We ran r2SCAN on ordered Sc2Ge0.5Si0.5C (P-6m2) and found that its g(E_F) is 0.17 per eV per atom. We ran r2SCAN on BaGaSiSr (Amm2) and found that its g(E_F) is 0.45 per eV per atom. We ran r2SCAN on BeRuTa (P-62m) and found that its g(E_F) is 0.19 per eV per atom. We ran r2SCAN on NiRu4Ti5 (P4/mmm) and found that its g(E_F) is 0.35 per eV per atom. We ran r²SCAN+rVV10 on SbSe3Sn2Y6 (C2/m) and found that its g(E_F) is 0.21 per eV per atom. When AuNbV (Cm) is calculated with r2SCAN, the g(E_F) is 0.72 per eV per atom. We ran r2SCAN on Y3Cu2Sn4 (C2/m) and found that its g(E_F) is 0.39 per eV per atom. We ran r2SCAN on Au5PdSr6 (Cmmm) and found that its g(E_F) is 0.62 per eV per atom. When Ba2Pd6SbTe (C2/m) is calculated with r2SCAN, the g(E_F) is 0.33 per eV per atom. When CuO3Y (P63cm) is calculated with r2SCAN, the g(E_F) is 0.15 per eV per atom. We ran r2SCAN on Ir6O18Sr5 (Im-3) and found that its g(E_F) is 0.46 per eV per atom. When AmEu2MoO6 (P-1) is calculated with r²SCAN+U, the g(E_F) is 0.75 per eV per atom.